Computed values

compound & symmetry & functional & remark & result \\
\hline
CsNdS2 & R-3m & r2SCAN & other calculations of this phase find no net moment & net magnetic moment 3.0 μB per formula unit \\
BiHg4S2Cl5 & P21 & HSE06+D3 & - & magnetic moment per formula unit 0.00 μB \\
Li3Tc2O8F & Pnma & r2SCAN+rVV10 & - & total magnetic moment per formula unit 0.00 μB \\
V4GeS8 & F-43m & HSE06 & other calculations of this phase find no net moment & total spin moment 4.62 μB per formula unit \\
Li2GeWO6 & Pnn2 & r2SCAN & - & total magnetic moment per formula unit 0.00 μB \\
Mg3SbP & R3m & r2SCAN+rVV10 & - & total spin moment 0.00 μB per formula unit \\
Cr3NbTi2N6 & P3m1 & r2SCAN & another spin order may be lower & total magnetic moment 7.51 μB per formula unit \\
Be2PdBr6 & C2/m & optB86b-vdW & - & magnetic moment 0.00 μB/formula unit \\